Se₅Sn₂TeZn₄ (space group No. 12)
functional: PBEsol
cell volume: 515.9 Å³
number of formula units Z: 2
volume per atom: 21.50 Å³

CoMoW₆ (space group No. 187)
functional: vdW-DF-cx
cell volume (8 atoms): 122.9 Å³

1T-Se₂Sn
functional: PBE+D3(BJ)
cell volume (3 atoms): 76.79 Å³
volume per atom: 25.60 Å³

CoFe₂Lu (space group No. 166)
functional: r²SCAN
cell volume (hexagonal axes): 531.0 Å³
number of formula units Z: 9